DFT results

1. Mn2Ni3Au3 (space group Pmmm, no. 47): r2SCAN cell volume (8 atoms) 111.9 Å³
2. BaCaTi2O6 (space group P4/mmm, no. 123): LDA cell volume (10 atoms) 116.7 Å³
3. Sn4SSeTe2 (space group Pm, no. 6): rev-vdW-DF2 cell volume 233.3 Å³, number of atoms in the cell 8, volume per atom 29.17 Å³
4. Cs2Ru3Rh3P5 (space group I-4m2, no. 119): r2SCAN+rVV10 cell volume 525.2 Å³, number of formula units Z 2
5. CrNi2Ir (space group Pmmn, no. 59): r2SCAN cell volume 95.76 Å³, number of formula units Z 2
6. ordered Ba0.5Sr0.5Te (space group P4/mmm, no. 123): PBEsol cell volume 156.5 Å³, number of atoms in the cell 4
7. NaLi2YP2 (space group P-3m1, no. 164): PBEsol cell volume 103.2 Å³, number of formula units Z 1, volume per atom 17.20 Å³
8. Mg2ZnN2 (space group P6_3/mmc, no. 194): HSE06 cell volume 121.6 Å³, number of atoms in the cell 10
9. Sn8PbGe (space group P4/m, no. 83): HSEsol cell volume (10 atoms) 259.4 Å³
10. LaY (space group P-6m2, no. 187): PBE cell volume 70.11 Å³, number of formula units Z 1, volume per atom 35.05 Å³
11. ordered In0.5Ga1.5S3 (space group Pc, no. 7): r2SCAN+rVV10 cell volume (20 atoms) 449.4 Å³
12. InLiO (space group P4/mmm, no. 123): LDA cell volume 37.78 Å³, number of formula units Z 1
13. LiCaAlF6 (space group P312): vdW-DF cell volume 112.2 Å³, number of formula units Z 1
14. AuInS2 (space group I-42m, no. 121): r2SCAN+rVV10 cell volume (16 atoms) 402.9 Å³
15. ScTi2Cu6 (space group R-3m, no. 166): r2SCAN cell volume (hexagonal axes) 369.4 Å³, number of formula units Z 3
16. VPbGe (space group P3_112, no. 151): PBEsol cell volume 162.3 Å³, number of atoms in the cell 9, volume per atom 18.04 Å³
17. Ti8SiGeC4S2 (space group Imm2, no. 44): SevenNet-l3i5 (machine-learned potential) cell volume 408.8 Å³, number of atoms in the cell 32
18. RbIrGe (space group P4/nmm): PBE cell volume (6 atoms) 197.3 Å³
19. cadmium telluride (space group P4_2/mnm, no. 136): bond-order (force field) cell volume (Z = 4) 291.9 Å³, volume per atom 36.49 Å³
20. zinc(II) selenide: OFR2 cell volume (8 atoms) 178.5 Å³
21. PbCeN (space group P4/nmm, no. 129): r2SCAN cell volume 135.8 Å³, number of formula units Z 2
22. In3GaAs4 (space group Amm2, no. 38): MACE-MPA-0 (machine-learned potential) cell volume 452.7 Å³, number of formula units Z 2, volume per atom 28.29 Å³
23. SrGaF5 (space group Immm, no. 71): PBEsol cell volume (14 atoms) 224.3 Å³
24. Cu2SiSe3 (space group Cmc21): PET-OMAD-S (machine-learned potential) cell volume (Z = 4) 486.4 Å³
25. Ga4Al2P3Sb3 (space group Pmm2, no. 25): PBE cell volume (12 atoms) 301.2 Å³
26. SrCuS2 (space group P4/mmm, no. 123): PBEsol cell volume 84.66 Å³, number of atoms in the cell 4
27. zirconium monotelluride (space group P-6m2, no. 187): PBEsol cell volume (Z = 1) 46.34 Å³
28. ScMn6Sn3Si3 (space group P-6m2): PET-OMat-S (machine-learned potential) cell volume (Z = 1) 198.2 Å³
29. Cu4SnSiS6 (space group Cm, no. 8): optB86b-vdW cell volume 452.6 Å³, number of atoms in the cell 24
30. Er2SnSb2 (space group P4/nmm, no. 129): r2SCAN cell volume 277.4 Å³, number of formula units Z 2, volume per atom 27.74 Å³
31. TmPd5Si (space group P4/mmm, no. 123): r2SCAN cell volume 111.9 Å³, number of atoms in the cell 7
32. RbNaSiO3 (space group P2_1, no. 4): r2SCAN cell volume (Z = 2) 176.3 Å³